FrCuPaS3 [Cmcm] was studied in r²SCAN+rVV10, where its volume of the unit cell (24 atoms) equals 653.3 Å³.

Within r2SCAN meta-GGA, TaNb4 [I4/m] is found to have a volume of the unit cell (10 atoms) of 180.3 Å³.

TaGaCa2O6 [I4/m] was studied in SevenNet-0 (machine-learned potential), where its unit-cell volume (Z = 2) equals 237.8 Å³.

Within DFT (PBEsol), calcium titanium trioxide (CaTiO3) [P4mm] (remark: doubtful: it relaxed to a cell whose proportions differ from the given one's by over 8%) is found to have a unit cell volume of 58.47 Å³ and a number of atoms in the cell of 5.

SrIn6Sn [Cmmm] was studied in r2SCAN meta-GGA, where its unit cell volume (16 atoms) equals 442.2 Å³.

Within HSE06 hybrid DFT, ZrS2 [P21/m] is found to have a unit cell volume of 121.5 Å³, a number of atoms in the cell of 6 and a volume per atom of 20.25 Å³.

Within r2SCAN meta-GGA, zavaritskite (bismuthyl fluoride) is found to have a cell volume V (6 atoms) of 87.00 Å³ and a volume per atom of 14.50 Å³.

CrCaB3O7 [Cmme] was studied in PBE+U, where its unit cell volume equals 434.4 Å³ and its number of formula units Z equals 4.